r2SCAN gives La2OSeF2 (P63/m, #176) a S_vib(50 K) of 15.0 J/(mol K), a S_vib(100 K) of 53.4 J/(mol K), a S_vib(200 K) of 124.2 J/(mol K), a S_vib(298 K) of 175.2 J/(mol K), a S_vib(600 K) of 274.2 J/(mol K) and a S_vib(1000 K) of 349.8 J/(mol K). r2SCAN gives Cs2Zn3O4 (Ibam, #72) a S_vib(50 K) of 38.7 J/(mol K), a S_vib(100 K) of 99.0 J/(mol K), a S_vib(200 K) of 197.1 J/(mol K), a S_vib(298 K) of 270.0 J/(mol K), a S_vib(600 K) of 414.9 J/(mol K) and a S_vib(1000 K) of 526.5 J/(mol K). r2SCAN+rVV10 gives Te3SeO8 (P-1, #2) a constant-volume heat capacity (Cv, 50 K) of 53 J/(mol K), a constant-volume heat capacity (Cv, 100 K) of 115 J/(mol K), a constant-volume heat capacity (Cv, 200 K) of 192 J/(mol K), a constant-volume heat capacity (Cv, 298 K) of 234 J/(mol K), a constant-volume heat capacity (Cv, 600 K) of 278 J/(mol K) and a constant-volume heat capacity (Cv, 1000 K) of 292 J/(mol K). r2SCAN+rVV10 predicts that amorphous Si83Ca17 oxide (remark: a learned potential made the glass) has a lattice vibrational entropy at room temperature of 1.83 k_B per atom and a ZPE of 98.7 meV per atom.